Calculations on electrons in CdCN3H6I3 in Cc with r²SCAN+SOC yield a Seebeck coefficient at room temperature and a carrier concentration of 1e+18 cm⁻³ of -388 uV/K, a Seebeck coefficient at room temperature and a carrier concentration of 1e+19 cm⁻³ of -199 uV/K, a Seebeck coefficient at room temperature and a carrier concentration of 1e+20 cm⁻³ of -65 uV/K and a Seebeck coefficient at room temperature and a carrier concentration of 1e+21 cm⁻³ of -37 uV/K.
Calculations on hole carriers in Li2CdSiO4 in Pmn21 with HSE06+SOC yield a Seebeck coefficient at room temperature and a carrier concentration of 1e+18 cm⁻³ of 724 uV/K, a Seebeck coefficient at room temperature and a carrier concentration of 1e+19 cm⁻³ of 526 uV/K, a Seebeck coefficient at room temperature and a carrier concentration of 1e+20 cm⁻³ of 330 uV/K and a Seebeck coefficient at room temperature and a carrier concentration of 1e+21 cm⁻³ of 153 uV/K.
With r²SCAN+SOC, we obtain for holes in SrAl2Si2O8 in C2/c (remark: The holes are so heavy that they may hop rather than move in bands, which the calculation assumes) a Seebeck coefficient at room temperature and a carrier concentration of 1e+18 cm⁻³ of 742 uV/K, a Seebeck coefficient at room temperature and a carrier concentration of 1e+19 cm⁻³ of 543 uV/K, a Seebeck coefficient at room temperature and a carrier concentration of 1e+20 cm⁻³ of 344 uV/K and a Seebeck coefficient at room temperature and a carrier concentration of 1e+21 cm⁻³ of 136 uV/K.
Calculations on mobile electrons in Ta2PdSe2S4 in C2/m with HSE06+SOC yield a Seebeck coefficient at room temperature and a carrier concentration of 1e+18 cm⁻³ of -22 uV/K, a Seebeck coefficient at room temperature and a carrier concentration of 1e+19 cm⁻³ of -22 uV/K, a Seebeck coefficient at room temperature and a carrier concentration of 1e+20 cm⁻³ of -29 uV/K and a Seebeck coefficient at room temperature and a carrier concentration of 1e+21 cm⁻³ of -21 uV/K.
With HSE06, we obtain for holes in Sm2O2(CN2) in P-3m1 a Seebeck coefficient at room temperature and a carrier concentration of 1e+18 cm⁻³ of 725 uV/K, a Seebeck coefficient at room temperature and a carrier concentration of 1e+19 cm⁻³ of 526 uV/K, a Seebeck coefficient at room temperature and a carrier concentration of 1e+20 cm⁻³ of 328 uV/K and a Seebeck coefficient at room temperature and a carrier concentration of 1e+21 cm⁻³ of 136 uV/K.
Calculations on holes in Ru2NbAl in Fm-3m with r²SCAN+SOC (remark: The undoped crystal's own electrons and holes change the coefficient by 10 μV/K or more up to 10²⁰ per cm³ at 300 K, up to 10²⁰ at 600 K and up to 10²⁰ at 900 K, and the second set's often at heavier doping and lower temperature too. Those values hang on the overlap, and on giving electrons and holes the same relaxation time. HSE06 gives these bands a gap of 0.19 eV) yield a Seebeck coefficient at room temperature and a carrier concentration of 1e+18 cm⁻³ of 0 uV/K, a Seebeck coefficient at room temperature and a carrier concentration of 1e+19 cm⁻³ of 2 uV/K, a Seebeck coefficient at room temperature and a carrier concentration of 1e+20 cm⁻³ of 21 uV/K and a Seebeck coefficient at room temperature and a carrier concentration of 1e+21 cm⁻³ of 37 uV/K.
Calculations on hole carriers in rhombohedral erbium oxyfluoride with r²SCAN+SOC yield a Seebeck coefficient at room temperature and a carrier concentration of 1e+18 cm⁻³ of 725 uV/K, a Seebeck coefficient at room temperature and a carrier concentration of 1e+19 cm⁻³ of 527 uV/K, a Seebeck coefficient at room temperature and a carrier concentration of 1e+20 cm⁻³ of 328 uV/K and a Seebeck coefficient at room temperature and a carrier concentration of 1e+21 cm⁻³ of 133 uV/K.
Calculations on hole carriers in CaSnV2O8 in C2/m with HSE06+SOC yield a Seebeck coefficient at room temperature and a carrier concentration of 1e+18 cm⁻³ of 611 uV/K, a Seebeck coefficient at room temperature and a carrier concentration of 1e+19 cm⁻³ of 413 uV/K, a Seebeck coefficient at room temperature and a carrier concentration of 1e+20 cm⁻³ of 224 uV/K and a Seebeck coefficient at room temperature and a carrier concentration of 1e+21 cm⁻³ of 83 uV/K.